{"formula": "Ag2CuBrCl3", "sg": "R-3m", "xc": "r2SCAN", "minimum copper–chlorine bond distance d_min [angstrom]": 2.27, "minimum copper–bromine bond distance d_min [angstrom]": 2.44, "minimum silver–chlorine bond distance d_min [angstrom]": 2.73}